{"formula": "Zr0.25Sc0.75Ge2", "sg": "Cmcm", "case": "random alloy", "xc": "r²SCAN", "volume [Å³/atom]": 18.3}
{"formula": "Rb2LiCdF6", "sg": "Fm-3m, cubic", "case": "-1% biaxial strain in the (001) plane", "xc": "PET-MAD-S 1.6 (machine-learned potential)", "volume [Å³/atom]": 14.7}
{"formula": "InAl2NP2", "sg": "P3m1, trigonal", "case": "at 16 GPa", "xc": "GGA-PBEsol", "volume [Å³/atom]": 16.3}
{"formula": "FeCrO2Cl2", "sg": "Pmm2, orthorhombic", "xc": "r2SCAN+U+rVV10", "volume [Å³/atom]": 16.1}
{"formula": "Ru4FeAl3", "sg": "P4/mmm", "xc": "mBEEF", "volume [Å³/atom]": 12.9}
{"formula": "SnAs2O5", "sg": "C2/c, monoclinic", "xc": "r2SCAN+rVV10", "volume [Å³/atom]": 12.9}
{"formula": "LaYGaSn", "sg": "Amm2", "xc": "TM", "volume [Å³/atom]": 27.2}
{"formula": "C14H21NO", "sg": "P2_1, monoclinic", "xc": "r2SCAN+rVV10", "volume [Å³/atom]": 7.8}
{"formula": "Sr4As2Se", "sg": "I-42d, tetragonal", "xc": "r²SCAN", "volume [Å³/atom]": 30.2}
{"formula": "Al2In2N2PAs", "sg": "P1", "xc": "DFT-LDA", "volume [Å³/atom]": 17.1}
{"formula": "NbCuSiSb", "sg": "Cmcm, orthorhombic", "xc": "r2SCAN+rVV10", "volume [Å³/atom]": 17.5}
{"formula": "TaMo", "sg": "Cmmm, orthorhombic", "xc": "r²SCAN", "volume [Å³/atom]": 16.7}